crystal & symmetry & case & functional & volume [Å³ per atom] \\
\hline
MgAu & Pm$\bar{3}$m, cubic & spin polarisation off & r²SCAN & 17.9 \\
BiSbSeTe$_{2}$ & P2/m, monoclinic & - & PBEsol+D3(BJ) & 29.1 \\
CaPd5Sb3 & Cmcm & - & r²SCAN & 21.0 \\
Cu$_{2}$SiO$_{3}$ & Cmc2$_{1}$, orthorhombic & - & r²SCAN & 11.9 \\